Formula & Space group & Functional & Remark & ΔE_mix vs. P4mm Ag4SnSb and P4mm Au4SnSb [meV/atom] \\
\hline
Ag7AuSn2Sb2 & Fmm2 & WC & doubtful: it includes the strain energy of another functional's geometry & -9.816 \\